Simulation summary

Calculations on strontium ruthenium nitride (SrRuN) (P42/mmc) with r2SCAN+rVV10 (remark: the magnetic order is undecided) yield a total spin moment of 0.00 μB/formula unit.
Calculations on zirconium titanium beryllium silicide (Zr2TiBe3Si3) (P63/mcm) with r²SCAN yield a total spin moment of 0.00 μB/formula unit.
With r²SCAN, we obtain for tantalum rhenium nitride (Ta2ReN2) (I4/mmm) a total spin moment of 0.00 μB/formula unit.
With r2SCAN+rVV10, we obtain for cesium tantalum telluride (CsTaTe3) (P63/mmc) a total spin moment of 0.00 μB/formula unit.